compound; symmetry; functional; result
Hg4ZnS4Se; R3m; MACE-MPA-0 (machine-learned potential); unit-cell volume (hexagonal axes, 30 atoms) 793.2 Å³
AsAu2Cl; R3m; DFT (PBEsol); "unit-cell volume (hexagonal axes) 276.5 Å³; number of atoms in the cell 12"
Cl6Cs2Zr; P-3m1; DFT (PBEsol); "unit-cell volume (9 atoms) 271.5 Å³; volume per atom 30.17 Å³"
ErSe4Tl2Y; P2/m; r²SCAN+rVV10; unit-cell volume (8 atoms) 225.8 Å³
Co4Ge2LaSc3Si2; I4mm; r2SCAN meta-GGA; unit-cell volume (24 atoms) 407.4 Å³
CoGe2Pd3Si2; Pm; MACE-MPA-0 (machine-learned potential); "unit-cell volume (Z = 1) 117.6 Å³; volume per atom 14.70 Å³"
S4SnTi; P2/m; DFT-LDA; "unit-cell volume 118.4 Å³; number of atoms in the cell 6; volume per atom 19.74 Å³"
CrOs3Ru2V6; Immm; PET-OMat-S (machine-learned potential); "unit-cell volume 323.5 Å³; number of formula units Z 2"
RhW3; Pm-3n; HSE03+SOC; unit-cell volume (8 atoms) 122.8 Å³
ZnTe; F-43m; WC; "unit-cell volume 222.3 Å³; number of atoms in the cell 8"
C4NbTi7; R3m; GFN1-xTB (tight binding); "unit-cell volume (hexagonal axes) 430.9 Å³; number of formula units Z 3"
PdPtS8Sn2; P-1; r²SCAN+D3(BJ); unit-cell volume (12 atoms) 248.3 Å³
BiO6Pb2Ta; I4/m; MACE-MPA-0 (machine-learned potential); unit-cell volume (Z = 2) 308.3 Å³
ordered In0.5Ga0.5P; P3m1; GFN1-xTB (tight binding); "unit-cell volume 96.45 Å³; number of atoms in the cell 4; volume per atom 24.11 Å³"
ordered Mg0.5Cd0.5Se0.25Te0.75; C2; DFT (PBEsol); "unit-cell volume (16 atoms) 511.3 Å³; volume per atom 31.95 Å³"
Ca2LiNaPSb; Pm; r2SCAN meta-GGA; "unit-cell volume 333.6 Å³; number of formula units Z 2"